Compound, Symmetry, Case, Functional, Result, experiment
MoZrVTe6, "Cm, #8", -, rVV10, average DOS within approximately ±0.2 eV of the Fermi level 0.543 states/eV per atom, -
Mg3Ga, "I4/mmm, #139", -, DFT (LDA), average DOS within approximately ±0.2 eV of the Fermi level 0.398 states/eV per atom; average vF 10.25 10⁵ m/s, -
L12 Fe3Pt, -, "+1% equibiaxial strain in (111), other strain components zero", LAK, average DOS within approximately ±0.2 eV of the Fermi level 0.852 states/eV per atom; average vF 3.104 10⁵ m/s; spin polarization around the Fermi energy -79.03 %; maximum spin magnetic moment on a single atom 3.173 μB, "unstrained Fe3Pt (Cu3Au type, Pm-3m): ordered moment 2.7 μB (for Fe, 4.2 K, atomically ordered)"
Ti2VS2Se4, P3m1, on the lattice of Nb2VS2Se4, rev-vdW-DF2, average DOS within approximately ±0.2 eV of the Fermi level 0.392 states/eV per atom; spin polarization around the Fermi energy -38.34 %; maximum spin magnetic moment on a single atom 0.730 μB, -